First-principles data

DFT-r2SCAN gives MnSi (Pm$\bar{3}$m, cubic) a cell volume of 21.16 Å³, a number of atoms in the cell of 2 and a volume per atom of 10.58 Å³.
PET-MAD-S 1.6 (machine-learned potential) gives Zr$_{4}$PtIn$_{2}$Ga (P4mm, tetragonal) a conventional cell volume (8 atoms) of 161.7 Å³.
PET-OMat-S (machine-learned potential) gives SnHf$_{2}$SiO$_{8}$ (Imm2, orthorhombic) a unit cell volume (24 atoms) of 275.6 Å³.
PET-OMat-S (machine-learned potential) gives TaNbW2Si8 (Cmm2) a cell volume V (24 atoms) of 341.6 Å³ and a volume per atom of 14.23 Å³.
r2SCAN+U predicts that BaCrF4 (Fddd) has a conventional cell volume (48 atoms) of 808.8 Å³.
DFT-HSE06 gives Al3Si2AsS2 (P3m1) a unit-cell volume (Z = 1) of 182.2 Å³.
r2SCAN+rVV10 gives KBiCl$_{4}$ (P$\bar{1}$, triclinic) a cell volume V (Z = 2) of 337.0 Å³.
DFT (LDA) gives Mg3ZnO4 (Pmmm) a unit-cell volume of 74.52 Å³ and a number of atoms in the cell of 8.
DFT-PBE predicts that rutile TiO$_{2}$ (P4$_{2}$/mnm, tetragonal) has a unit-cell volume of 63.90 Å³ and a number of atoms in the cell of 6.
PET-MAD-S 1.6 (machine-learned potential) predicts that CdI2-type PdTe$_{2}$ has a unit cell volume (Z = 1) of 75.93 Å³ and a volume per atom of 25.31 Å³.
SevenNet-l3i5 (machine-learned potential) gives Cu$_{2}$CdSnS$_{4}$ (Aem2, orthorhombic) a cell volume V (Z = 4) of 704.2 Å³ and a volume per atom of 22.01 Å³.
DFT-r2SCAN predicts that InAl$_{2}$B$_{2}$As$_{5}$ (Cm, monoclinic) has a cell volume (20 atoms) of 396.2 Å³.
r2SCAN+rVV10 gives In$_{3}$SbS$_{4}$ (R$\bar{3}$m, rhombohedral) a cell volume (hexagonal axes) of 573.4 Å³, a number of formula units Z of 3 and a volume per atom of 23.89 Å³.
r2SCAN+U predicts that HgCoNpO$_{6}$ (P$\bar{3}$1c, trigonal) has a cell volume V (Z = 2) of 229.3 Å³ and a volume per atom of 12.74 Å³.
r2SCAN+U predicts that Pt$_{2}$TiO$_{6}$ (Pbcn, orthorhombic) has a cell volume V of 381.6 Å³, a number of atoms in the cell of 36 and a volume per atom of 10.60 Å³.
DFT-r2SCAN gives rutile-type FeF$_{2}$ a unit cell volume of 72.54 Å³ and a number of formula units Z of 2.
DFT-PBEsol gives L12 Pd3Au (Pm-3m) a unit cell volume (4 atoms) of 60.49 Å³.
DFT-r2SCAN predicts that Pd$_{5}$Al$_{6}$ (C2/m, monoclinic) has a cell volume V (22 atoms) of 328.8 Å³ and a volume per atom of 14.95 Å³.
r2SCAN+U predicts that CaCo$_{4}$O$_{5}$ (Pna2$_{1}$, orthorhombic) has a cell volume V (Z = 4) of 511.6 Å³ and a volume per atom of 12.79 Å³.
DFT-PBEsol predicts that CoPdNi$_{2}$ (C2/m, monoclinic) has a conventional cell volume of 92.74 Å³, a number of formula units Z of 2 and a volume per atom of 11.59 Å³.
optPBE-vdW predicts that MoW$_{3}$NiSi$_{7}$ (Pmm2, orthorhombic) has a volume of the conventional unit cell (12 atoms) of 189.4 Å³ and a volume per atom of 15.79 Å³.
vdW-DF3-opt2 predicts that Ti$_{4}$CoCuAl$_{4}$ (Amm2, orthorhombic) has a unit cell volume of 292.9 Å³ and a number of atoms in the cell of 20.
DFT-PBEsol predicts that BaIrSnO$_{6}$ (P312, trigonal) (remark: not the ground state) has a volume of the unit cell (9 atoms) of 140.5 Å³.
r2SCAN+rVV10 predicts that SbSeS5 (P1) has a conventional cell volume of 396.2 Å³ and a number of atoms in the cell of 14.